| crystal | symmetry | functional | result |
|---|---|---|---|
| TaNbReB | Amm2, orthorhombic | r²SCAN | unit-cell volume (Z = 4) 221.0 Å³ |
| Al2AsBi | R3m, rhombohedral | PET-OMAD-S (machine-learned potential) | unit cell volume (hexagonal axes) 325.3 Å³; number of formula units Z 3 |
| ZnHfRuO6 | Pnc2, orthorhombic | r²SCAN | conventional cell volume (36 atoms) 403.6 Å³ |
| BaLa2In2Se7 | Pbam, orthorhombic | SCAN | conventional cell volume 671.0 Å³; number of atoms in the cell 24 |
| YTi2 | R-3m, rhombohedral | optPBE-vdW | volume of the conventional unit cell (hexagonal axes, Z = 3) 194.5 Å³ |
| PtNi3 | Pmmm, orthorhombic | PET-OMat-S (machine-learned potential) | cell volume (Z = 1) 48.54 Å³; volume per atom 12.13 Å³ |
| Ta4CoIr3Ge4 | R3m, rhombohedral | r²SCAN | cell volume V (hexagonal axes) 650.5 Å³; number of atoms in the cell 36; volume per atom 18.07 Å³ |
| ScTi2Nb3Mo3Ga3 | Cmm2, orthorhombic | r²SCAN | unit cell volume (24 atoms) 397.0 Å³; volume per atom 16.54 Å³ |
| CaOCl | C2/m, monoclinic | r2SCAN+D3(BJ) | unit-cell volume 230.8 Å³; number of atoms in the cell 12 |
| Mg17Al11Sn | Cm, monoclinic | r²SCAN | volume of the unit cell 1163 Å³; number of formula units Z 2; volume per atom 20.06 Å³ |
| wurtzite MgTe | P63mc | PBEsol | conventional cell volume 133.5 Å³; number of formula units Z 2 |
| K2TeO4 | I4/mmm | mBEEF | conventional cell volume 211.8 Å³; number of formula units Z 2; volume per atom 15.13 Å³ |
| RbTaOBr4 | C2 | rVV10 | unit cell volume 392.2 Å³; number of atoms in the cell 14; volume per atom 28.02 Å³ |
| K2CuVSe2S2 | Fdd2, orthorhombic | r²SCAN | volume of the unit cell (64 atoms) 1685 Å³ |
| Hf3SnO8 | C2/m | LDA | conventional cell volume 290.1 Å³; number of formula units Z 2; volume per atom 12.09 Å³ |
| Nd5Ir3 | P4/ncc | r²SCAN | unit cell volume 827.2 Å³; number of atoms in the cell 32 |